DFT (r2SCAN) run on CaGa2P2 (space group P63/mmc, hexagonal) finished: high-frequency dielectric constant ε_∞ = 10.4, ionic permittivity = 5.72, RI = 3.23, birefringence Δn = 0.076, sub-gap reflectivity R = 0.277, electronic part of the polarisability (α_el) = 18.9 Å³ per formula unit
r2SCAN with HSE06 band edges run on CaAlO(BO3) (space group Ccc2), Si on Al's site, in the growth that favours it most finished: formation energy with the Fermi level at midgap = -0.50 eV
DFT (r2SCAN) run on Sr4InBi (space group Pmmn, orthorhombic) finished: wavelength of the reflectance dip = 520 nm, dip reflectivity R_dip = 39 %
DFT (r2SCAN) run on Y4Mg3Pd (space group P4/mmm, tetragonal) finished: first-neighbor distance r(Y–Pd) = 3.07 Å, first-neighbor distance r(Y–Mg) = 3.26 Å
DFT (r2SCAN) run on Sc2MgZnGa2 (space group P-6m2) finished: Bader volume averaged over Sc sites = 12.8 Å³, Bader volume averaged over Mg sites = 6.6 Å³, Bader volume averaged over Zn sites = 18.8 Å³, Bader volume averaged over Ga sites = 29.8 Å³
r2SCAN with HSE06 band edges run on ZnAl2O4 spinel (space group Fd-3m), Li on Zn's site, in the growth that favours it most (remark: further charges may be stable) finished: defect formation energy at the valence band maximum (q = 0) = 1.83 eV, defect formation energy at the valence band maximum (q = -1) = 3.04 eV
PET-MAD-S 1.6 (machine-learned potential) run on HfNbCSi (space group Pmn21, orthorhombic) (remark: without LO-TO splitting) finished: highest-frequency Γ mode without LO–TO splitting = 654 1/cm
DFT (r2SCAN) run on NbNi6In (space group P4/mmm, tetragonal) finished: reflectivity (450 nm) = 60 %, reflectivity (550 nm) = 60 %, reflectivity (633 nm) = 68 %, reflectivity (650 nm) = 70 %
DFT (r2SCAN) run on YCu6Ga6 (space group Immm) finished: Fermi-level density of states = 0.22 per eV per atom
r2SCAN+rVV10 run on BaAgCmTe3 (space group Cmcm, orthorhombic) finished: energy above the convex hull = 0.0 meV per atom, cohesive energy (E_coh) = 4.28 eV atom⁻¹, density ρ = 7.40 g/cm^3, total magnetic moment = 0.00 μB per formula unit, E_form (SOC) = -1.426 eV atom⁻¹
DFT (r2SCAN) run on RbNiU2S4 (space group Cmcm, orthorhombic) finished: saturation magnetization = 0.31 T, spin polarization P at the Fermi energy = 99 %
DFT (r2SCAN) run on WNi12Ge3 (space group P4/mmm, tetragonal) finished: Bader volume averaged over W sites = 13.1 Å³, Bader volume averaged over Ni sites = 10.7 Å³, Bader volume averaged over Ge sites = 12.6 Å³
DFT (r2SCAN) run on ZnInRhO4 (space group Imma, orthorhombic) finished: energy above the convex hull = 30 meV per atom, cohesive energy (E_coh) = 4.39 eV atom⁻¹, density ρ = 6.96 g/cm^3
DFT (r2SCAN) run on Mn4RhSiB2 (space group I4/mcm, tetragonal) finished: maximum atomic magnetic moment μ_max = 3.04 μ_B, saturation magnetization = 0.00 T, magnitude of the spin polarisation of the Fermi-level density of states = 0.00 %, energy advantage of parallel spin alignment over the best alternative arrangement = -14 meV per magnetic atom
HSE06 with spin-orbit coupling run on half-Heusler YNiSb, using the r²SCAN-relaxed structure finished: computed smallest valence-to-conduction band separation at the same k-point = 1.31 eV
DFT-PBEsol run on Zr3CAs (space group Cmcm, orthorhombic), (110) slab, thickness t = 13.3 Å finished: DOS near E_F (about ±0.2 eV) = 0.686 states/eV per atom